Cu2HgSnSe4 in Fmm2 / MACE-MPA-0 (machine-learned potential) / unit-cell volume (Z = 4): 817.5 Å³
Mg3Cd3S4Se2 in P4mm / PET-OMat-S (machine-learned potential) / unit-cell volume (Z = 1): 245.3 Å³ / volume per atom: 20.44 Å³
ScNiAs in Pnma / r²SCAN / unit-cell volume (Z = 4): 181.8 Å³
CoNi2Zn in I4/mmm / r2SCAN+rVV10 / unit-cell volume (Z = 2): 88.70 Å³ / volume per atom: 11.09 Å³